Simulation summary

crystal & space group & system & theory & remark & result \\
\hline
Sn4Rh3RuFe3Ti4 & No. 215 & double counting: fixed, bands: r2scan, kelvin: 600 & r²SCAN+DMFT at 600 K with a fixed double counting & - & magnetic ions' share of the states at the poorer edge of the gap by DMFT, taken as 0 if there is no gap or a wide band sets it 0.00 % \\
TaTiTe4 & No. 164 & double counting: fixed, bands: r2scan, kelvin: 600 & r²SCAN+DMFT at 600 K with a fixed double counting & - & magnetic ions' share of the states at the poorer edge of the gap by DMFT, taken as 0 if there is no gap or a wide band sets it 0.00 % \\
VTiSr2N4 & No. 99 & - & PBEsol+DMFT at 600 K & - & magnetic ions' share of the states at the poorer edge of the gap by DMFT, taken as 0 if there is no gap or a wide band sets it 0.00 % \\
Fe2Nb & No. 227 & double counting: fixed, bands: pbesol, kelvin: 600 & PBEsol+DMFT at 600 K with a fixed double counting & - & magnetic ions' share of the states at the poorer edge of the gap by DMFT, taken as 0 if there is no gap or a wide band sets it 0.00 % \\
MnMo & No. 221 & double counting: fixed, bands: r2scan, kelvin: 600 & r²SCAN+DMFT at 600 K with a fixed double counting & - & magnetic ions' share of the states at the poorer edge of the gap by DMFT, taken as 0 if there is no gap or a wide band sets it 0.00 % \\
V3MnC2 & Pc & double counting: fixed, bands: r2scan, kelvin: 600 & r²SCAN+DMFT at 600 K with a fixed double counting & - & magnetic ions' share of the states at the poorer edge of the gap by DMFT, taken as 0 if there is no gap or a wide band sets it 0.00 % \\
Ni4Ca3B4N3 & No. 139 & - & r²SCAN+DMFT at 600 K with a fixed double counting & - & magnetic ions' share of the states at the poorer edge of the gap by DMFT, taken as 0 if there is no gap or a wide band sets it 0.00 % \\
Ta2HoN4 & No. 63 & - & r²SCAN+DMFT at 600 K & 4f levels left out & magnetic ions' share of the states at the poorer edge of the gap by DMFT, taken as 0 if there is no gap or a wide band sets it 0.00 % \\
FeMo5Ta6 & No. 71 & - & PBEsol+DMFT at 600 K with a fixed double counting & - & magnetic ions' share of the states at the poorer edge of the gap by DMFT, taken as 0 if there is no gap or a wide band sets it 0.00 % \\
GaFeGe & No. 70 & u: 7.1, j: 0.4, double counting: fixed, bands: r2scan, kelvin: 600 & r²SCAN+DMFT at 600 K with U = 7.1 eV, J = 0.4 eV and a fixed double counting & - & magnetic ions' share of the states at the poorer edge of the gap by DMFT, taken as 0 if there is no gap or a wide band sets it 0.00 % \\
Ga2Co3Sb2 & No. 71 & - & PBEsol+DMFT at 600 K with a fixed double counting & - & magnetic ions' share of the states at the poorer edge of the gap by DMFT, taken as 0 if there is no gap or a wide band sets it 0.00 %; mean lasting moment of the Co atoms by DMFT 0.26 μB \\
FeTi5Sb3 & No. 193 & double counting: fixed, kelvin: 600 & r²SCAN+DMFT at 600 K with a fixed double counting & - & magnetic ions' share of the states at the poorer edge of the gap by DMFT, taken as 0 if there is no gap or a wide band sets it 0.00 % \\
V4Cu3O12 & No. 204 & - & PBEsol+DMFT at 600 K & - & magnetic ions' share of the states at the poorer edge of the gap by DMFT, taken as 0 if there is no gap or a wide band sets it 0.00 % \\
VHgTe2 & No. 194 & j: 0.3, double counting: fixed, bands: r2scan, kelvin: 600 & r²SCAN+DMFT at 600 K with J = 0.3 eV and a fixed double counting & - & magnetic ions' share of the states at the poorer edge of the gap by DMFT, taken as 0 if there is no gap or a wide band sets it 0.00 % \\
V2NiTe2O10 & No. 2 & double counting: following, bands: r2scan, kelvin: 600 & r²SCAN+DMFT at 600 K with no U on the anions & - & magnetic ions' share of the states at the poorer edge of the gap by DMFT, taken as 0 if there is no gap or a wide band sets it 4 % \\
r-Al2Ti & - & - & PBEsol+DMFT at 600 K with a fixed double counting & - & magnetic ions' share of the states at the poorer edge of the gap by DMFT, taken as 0 if there is no gap or a wide band sets it 0.00 % \\
CoFe3B4 & No. 6 & - & r²SCAN+DMFT at 600 K with a fixed double counting & - & magnetic ions' share of the states at the poorer edge of the gap by DMFT, taken as 0 if there is no gap or a wide band sets it 0.00 % \\
NbZrMnN2 & No. 129 & double counting: following, bands: pbesol, kelvin: 600 & PBEsol+DMFT at 600 K & - & magnetic ions' share of the states at the poorer edge of the gap by DMFT, taken as 0 if there is no gap or a wide band sets it 0.00 % \\
TiVPd2Si2 & P21/m & double counting: fixed, bands: pbesol, kelvin: 600 & PBEsol+DMFT at 600 K with a fixed double counting & - & magnetic ions' share of the states at the poorer edge of the gap by DMFT, taken as 0 if there is no gap or a wide band sets it 0.00 % \\
Cu2CoSiO5 & C2/m & double counting: fixed, bands: r2scan, kelvin: 600 & r²SCAN+DMFT at 600 K with a fixed double counting & - & magnetic ions' share of the states at the poorer edge of the gap by DMFT, taken as 0 if there is no gap or a wide band sets it 14 % \\
Ru2Hg2O7 & No. 227 & double counting: fixed, bands: pbesol, kelvin: 600 & PBEsol+DMFT at 600 K with a fixed double counting & - & magnetic ions' share of the states at the poorer edge of the gap by DMFT, taken as 0 if there is no gap or a wide band sets it 0.00 % \\
CuPdNi2 & No. 123 & double counting: fixed, bands: r2scan, kelvin: 600 & r²SCAN+DMFT at 600 K with a fixed double counting & - & magnetic ions' share of the states at the poorer edge of the gap by DMFT, taken as 0 if there is no gap or a wide band sets it 0.00 % \\
Al4CoLa & No. 51 & - & r²SCAN+DMFT at 600 K with a fixed double counting & - & magnetic ions' share of the states at the poorer edge of the gap by DMFT, taken as 0 if there is no gap or a wide band sets it 0.00 % \\
V2LaNaO5F & No. 51 & double counting: following, bands: r2scan, kelvin: 600 & r²SCAN+DMFT at 600 K & - & magnetic ions' share of the states at the poorer edge of the gap by DMFT, taken as 0 if there is no gap or a wide band sets it 0.00 % \\
AgMo6Te6 & C2/m & - & r²SCAN+DMFT at 600 K with a fixed double counting & - & magnetic ions' share of the states at the poorer edge of the gap by DMFT, taken as 0 if there is no gap or a wide band sets it 0.00 % \\
CaLuCo2C2 & P-4m2 & double counting: fixed, bands: pbesol, kelvin: 600 & PBEsol+DMFT at 600 K with a fixed double counting & - & magnetic ions' share of the states at the poorer edge of the gap by DMFT, taken as 0 if there is no gap or a wide band sets it 0.00 % \\
Co2PS3 & P21 & double counting: fixed, bands: r2scan, kelvin: 600 & r²SCAN+DMFT at 600 K with no U on the anions and a fixed double counting & - & magnetic ions' share of the states at the poorer edge of the gap by DMFT, taken as 0 if there is no gap or a wide band sets it 0.00 % \\
V2TiN3 & No. 164 & double counting: following, bands: r2scan, kelvin: 600 & r²SCAN+DMFT at 600 K & - & magnetic ions' share of the states at the poorer edge of the gap by DMFT, taken as 0 if there is no gap or a wide band sets it 0.00 % \\
GaCo5Mn6 & No. 65 & - & PBEsol+DMFT at 600 K with a fixed double counting & - & magnetic ions' share of the states at the poorer edge of the gap by DMFT, taken as 0 if there is no gap or a wide band sets it 0.00 %; mean lasting moment of the Mn atoms by DMFT 3.30 μB \\
FeCo2Si & No. 225 & - & PBEsol+DMFT at 600 K with a fixed double counting & - & magnetic ions' share of the states at the poorer edge of the gap by DMFT, taken as 0 if there is no gap or a wide band sets it 0.00 %; mean lasting moment of the Fe atoms by DMFT 2.51 μB \\
FeSi & P21/c & double counting: fixed, bands: pbesol, kelvin: 600 & PBEsol+DMFT at 600 K with a fixed double counting & - & magnetic ions' share of the states at the poorer edge of the gap by DMFT, taken as 0 if there is no gap or a wide band sets it 0.00 % \\
TaMn2B4 & Immm & - & PBEsol+DMFT at 600 K with a fixed double counting & - & magnetic ions' share of the states at the poorer edge of the gap by DMFT, taken as 0 if there is no gap or a wide band sets it 0.00 % \\